Simulation summary

r2SCAN predicts that barium zinc ruthenium oxide (Ba₂ZnRuO₆) (space group Fm3̄m) has a permittivity at 633 nm (ε1) of 8.2 and a permittivity at 633 nm (ε2) of 8.6. r2SCAN gives the La-Cu-Ga compound La₆Cu₅Ga (space group Cmmm) a permittivity at 633 nm (ε1) of -3.1 and a permittivity at 633 nm (ε2) of 17. r2SCAN predicts that lanthanum bismuth fluoride (LaBi₂F₁₁) (space group Ibam) has a permittivity at 633 nm (ε1) of 1.6 and a permittivity at 633 nm (ε2) of 0.01. r2SCAN predicts that platinum scandium sulfide (PtSc₆S₄) (space group Cmcm) has a permittivity at 633 nm (ε1) of -4.5 and a permittivity at 633 nm (ε2) of 10.